First-principles data

FeCo₄ (I4/m), compare: elements
functional: RPBE
Eg (RPBE): 0.00 eV